Computed values

r2SCAN meta-GGA predicts that trigonal Co2Ga3 (P-3m1) has a unit cell volume of 67.40 Å³, a number of formula units Z of 1 and a volume per atom of 13.48 Å³.
PBE+U predicts that orthorhombic Ag2Ni2O3 (P212121) has a unit-cell volume (28 atoms) of 392.8 Å³.
MS-B86bl predicts that orthorhombic HfGeO4 (Cmmm) has a unit cell volume of 133.3 Å³ and a number of formula units Z of 2.
vdW-DF3-opt2 gives orthorhombic Ni2MoWGe4Si4 (C222) a volume of the unit cell of 339.0 Å³, a number of formula units Z of 2 and a volume per atom of 14.12 Å³.
HSEsol+SOC predicts that orthorhombic Y4BiTe3 (Cmmm) has a conventional cell volume (Z = 2) of 457.9 Å³.
r2SCAN meta-GGA gives tetragonal MgRh2Sn (P4/mmm) a volume of the conventional unit cell (4 atoms) of 62.28 Å³ and a volume per atom of 15.57 Å³.
r2SCAN+D3(BJ) predicts that monoclinic C8H7PO2 (P21) has a volume of the conventional unit cell of 384.0 Å³ and a number of formula units Z of 2.
r2SCAN meta-GGA gives trigonal Mn2AlSi2 (P-3m1) (remark: not the ground state) a unit-cell volume (5 atoms) of 68.78 Å³ and a volume per atom of 13.76 Å³.
r2SCAN meta-GGA predicts that orthorhombic Mn2ZnSi3 (Amm2) has a unit-cell volume (Z = 2) of 137.6 Å³.
SCAN+rVV10 predicts that cubic Cs2ScO6Cl (Fm-3m) has a unit cell volume (40 atoms) of 528.1 Å³.
DFT (PBE) gives hexagonal ScAgSn (P-62m) a unit cell volume (Z = 3) of 197.3 Å³.
DFT (PBE) predicts that Ga2NAs (P3m1) has a cell volume V (8 atoms) of 138.9 Å³ and a volume per atom of 17.37 Å³.